[HSE] ordered Mg₀.₄Zn₀.₆Se₀.₂S₀.₈ [#119], V_Se (remark: further charges may be stable): (+2/0) charge transition level above the VBM = 1.68 eV, (+2/0) charge transition level below the CBM = 1.85 eV, (0/-1) charge transition level above the VBM = 3.39 eV, (0/-1) charge transition level below the CBM = 0.13 eV
[r2SCAN+rVV10] SrInSnH [#156]: distance between the nearest indium and hydrogen atoms = 1.91 Å, distance between the nearest strontium and hydrogen atoms = 2.70 Å, distance between the nearest indium and tin atoms = 2.80 Å
[r2SCAN shifted to the HSE06 gap] Sr2(CN2)F2 [P-3m1]: RI (long-wavelength limit) = 1.64, electronic contribution to the dielectric constant = 2.70, refractive index at a wavelength of 589 nm = 1.67, long-wavelength refractive-index anisotropy = 0.294, refractive-index anisotropy at 589 nm = 0.319, Abbe's number = 44
[r2SCAN+rVV10] BaSnO₃(110) covered by InGaP₂(100) [zincblende (110)]: separation work = 1.44 J/m2, minimum interfacial distance = 1.94 Å, interfacial dipole = 1.16 eV